Crystal; Space group; System; Functional; δ(Os) relative to the ¹⁸⁹Ir source [mm/s]
Ge13 Os4 Sm3; Pm-3n; Mössbauer signal from 189Os nuclei; r²SCAN; 0.37
Rb2Na2OsO6; C2/m; 189Os Mössbauer spectrum; r²SCAN; -2.78
Sr2AmOsO6; P21/c; 189Os Mössbauer spectrum; r²SCAN; 0.19
Ho3Os4Si13; Pm-3n; 189Os Mössbauer spectrum; r²SCAN; -0.34